formula & symmetry & case & functional & result \\
\hline
In7P2As5 & R3m, No. 160 & - & HISS & calculated minimum direct energy gap 1.050 eV; mh* (harmonic average over directions) 0.143 m₀ \\
Ge6H12N3OP & R3m, No. 160 & - & HISS+SOC & calculated minimum direct energy gap 4.356 eV \\
FrNa2P(100) surface & Pmmn, No. 59 & 5.0 Å film & PBEsol & calculated minimum direct energy gap 0.427 eV \\
Li2InGaO4 & I-4 & at 6 GPa & PBEsol & calculated minimum direct energy gap 2.338 eV \\